First-principles data

According to DFT (r2SCAN), tetragonal SrTiN2 (P4/nmm, tetragonal) has a strongest Raman line of 824 cm-1, a strongest Raman line percent of area of 33, a strongest Raman line efficiency of 2000 ×10⁻⁹ per cm per sr, a total Raman efficiency of 5900 ×10⁻⁹ per cm per sr and a mean electronic permittivity of 7.26.
According to DFT (r2SCAN), monoclinic Na2MgGeO4 (Pc, monoclinic) has a strongest Raman line of 772 cm-1, a strongest Raman line percent of area of 39, a strongest Raman line efficiency of 39 ×10⁻⁹ per cm per sr, a total Raman efficiency of 100 ×10⁻⁹ per cm per sr and a mean electronic permittivity of 2.59.
At the DFT (r2SCAN) level, tetragonal Y2GeWO8 (I-4, tetragonal) shows a strongest Raman line of 911 cm-1, a strongest Raman line percent of area of 40, a strongest Raman line efficiency of 440 ×10⁻⁹ per cm per sr, a total Raman efficiency of 1100 ×10⁻⁹ per cm per sr and a mean electronic permittivity of 4.19.
At the r2SCAN+rVV10 and r2SCAN level, orthorhombic silicon monotelluride (Cmc21, orthorhombic) shows a strongest Raman line of 69 cm-1, a strongest Raman line percent of area of 51, a strongest Raman line efficiency of 39000 ×10⁻⁹ per cm per sr, a total Raman efficiency of 77000 ×10⁻⁹ per cm per sr and a mean electronic permittivity of 10.67.
According to DFT (r2SCAN), monoclinic tristrontium uranate (P21/c, monoclinic) has a strongest Raman line of 710 cm-1, a strongest Raman line percent of area of 36, a strongest Raman line efficiency of 180 ×10⁻⁹ per cm per sr, a total Raman efficiency of 490 ×10⁻⁹ per cm per sr and a mean electronic permittivity of 3.74.
According to DFT (r2SCAN), matlockite-type lead fluorobromide has a strongest Raman line of 87 cm-1, a strongest Raman line percent of area of 45, a strongest Raman line efficiency of 280 ×10⁻⁹ per cm per sr, a total Raman efficiency of 620 ×10⁻⁹ per cm per sr and a mean electronic permittivity of 4.80.
According to r2SCAN+rVV10 and r2SCAN, monoclinic MgCdSe2 (Cm, monoclinic) has a strongest Raman line of 55 cm-1, a strongest Raman line percent of area of 46, a strongest Raman line efficiency of 210 ×10⁻⁹ per cm per sr, a total Raman efficiency of 450 ×10⁻⁹ per cm per sr and a mean electronic permittivity of 5.17.
According to DFT (r2SCAN), BaPdWO6 (P312) has a strongest Raman line of 591 cm-1, a strongest Raman line percent of area of 46, a strongest Raman line efficiency of 1500 ×10⁻⁹ per cm per sr, a total Raman efficiency of 3200 ×10⁻⁹ per cm per sr and a mean electronic permittivity of 5.07.
At the DFT (r2SCAN) level, Be2TeSe (P-4m2) shows a strongest Raman line of 481 cm-1, a strongest Raman line percent of area of 45, a strongest Raman line efficiency of 260 ×10⁻⁹ per cm per sr, a total Raman efficiency of 570 ×10⁻⁹ per cm per sr and a mean electronic permittivity of 6.28.
At the DFT (r2SCAN) level, tetragonal Ca2GeSiN4 (I-4, tetragonal) shows a strongest Raman line of 539 cm-1, a strongest Raman line percent of area of 45, a strongest Raman line efficiency of 160 ×10⁻⁹ per cm per sr, a total Raman efficiency of 350 ×10⁻⁹ per cm per sr and a mean electronic permittivity of 4.91.
At the DFT (r2SCAN) level, monoclinic LiPr2(CN2)2F3 (C2/c, monoclinic) shows a strongest Raman line of 1326 cm-1, a strongest Raman line percent of area of 11, a strongest Raman line efficiency of 96 ×10⁻⁹ per cm per sr, a total Raman efficiency of 900 ×10⁻⁹ per cm per sr and a mean electronic permittivity of 3.63.
At the DFT (r2SCAN) level, CuAu-ordered copper aluminum disulfide shows a strongest Raman line of 342 cm-1, a strongest Raman line percent of area of 50, a strongest Raman line efficiency of 760 ×10⁻⁹ per cm per sr, a total Raman efficiency of 1500 ×10⁻⁹ per cm per sr and a mean electronic permittivity of 5.94.
According to DFT (r2SCAN), tetragonal Sm2Be2GeO7 (P-421m, tetragonal) has a strongest Raman line of 835 cm-1, a strongest Raman line percent of area of 32, a strongest Raman line efficiency of 61 ×10⁻⁹ per cm per sr, a total Raman efficiency of 190 ×10⁻⁹ per cm per sr and a mean electronic permittivity of 3.60.
At the DFT (r2SCAN) level, rhombohedral Na2Ca3Ta2O9 (R32, rhombohedral) shows a strongest Raman line of 832 cm-1, a strongest Raman line percent of area of 35, a strongest Raman line efficiency of 77 ×10⁻⁹ per cm per sr, a total Raman efficiency of 220 ×10⁻⁹ per cm per sr and a mean electronic permittivity of 3.35.
According to DFT (r2SCAN), tetragonal Zr2Pt2GaBi (I-42d, tetragonal) has a strongest Raman line of 183 cm-1, a strongest Raman line percent of area of 40, a strongest Raman line efficiency of 4400 ×10⁻⁹ per cm per sr, a total Raman efficiency of 11000 ×10⁻⁹ per cm per sr and a mean electronic permittivity of 17.70.
According to DFT (r2SCAN), monoclinic GaPO2S2 (C2, monoclinic) has a strongest Raman line of 308 cm-1, a strongest Raman line percent of area of 44, a strongest Raman line efficiency of 390 ×10⁻⁹ per cm per sr, a total Raman efficiency of 880 ×10⁻⁹ per cm per sr and a mean electronic permittivity of 3.66.
According to r2SCAN+rVV10 and r2SCAN, trigonal tungsten sulfoselenide (P-3m1, trigonal) has a strongest Raman line of 255 cm-1, a strongest Raman line percent of area of 41, a strongest Raman line efficiency of 1900 ×10⁻⁹ per cm per sr, a total Raman efficiency of 4600 ×10⁻⁹ per cm per sr and a mean electronic permittivity of 11.30.
At the DFT (r2SCAN) level, LaCuOS (P4/nmm) shows a strongest Raman line of 64 cm-1, a strongest Raman line percent of area of 44, a strongest Raman line efficiency of 1500 ×10⁻⁹ per cm per sr, a total Raman efficiency of 3300 ×10⁻⁹ per cm per sr and a mean electronic permittivity of 6.65.
At the r2SCAN+rVV10 and r2SCAN level, Sr2MgAs2 (Cmc21) shows a strongest Raman line of 142 cm-1, a strongest Raman line percent of area of 19, a strongest Raman line efficiency of 300 ×10⁻⁹ per cm per sr, a total Raman efficiency of 1600 ×10⁻⁹ per cm per sr and a mean electronic permittivity of 7.43.
At the DFT (r2SCAN) level, hexagonal Y2AgCuO4 (P-6m2, hexagonal) shows a strongest Raman line of 606 cm-1, a strongest Raman line percent of area of 44, a strongest Raman line efficiency of 170 ×10⁻⁹ per cm per sr, a total Raman efficiency of 380 ×10⁻⁹ per cm per sr and a mean electronic permittivity of 4.63.
At the DFT (r2SCAN) level, cubic LiPdAl2 (Fm-3m, cubic) shows a strongest Raman line of 270 cm-1.
According to DFT (r2SCAN), tetragonal ZnBe3O4 (I-42m, tetragonal) has a strongest Raman line of 662 cm-1, a strongest Raman line percent of area of 50, a strongest Raman line efficiency of 23 ×10⁻⁹ per cm per sr, a total Raman efficiency of 47 ×10⁻⁹ per cm per sr and a mean electronic permittivity of 3.25.
According to DFT (r2SCAN), hexagonal Ca4OCl6 (P63mc, hexagonal) has a strongest Raman line of 416 cm-1, a strongest Raman line percent of area of 12, a strongest Raman line efficiency of 7.7 ×10⁻⁹ per cm per sr, a total Raman efficiency of 64 ×10⁻⁹ per cm per sr and a mean electronic permittivity of 3.09.
At the DFT (r2SCAN) level, kesterite Ag2ZnGeS4 shows a strongest Raman line of 358 cm-1, a strongest Raman line percent of area of 45, a strongest Raman line efficiency of 4000 ×10⁻⁹ per cm per sr, a total Raman efficiency of 9000 ×10⁻⁹ per cm per sr and a mean electronic permittivity of 6.48.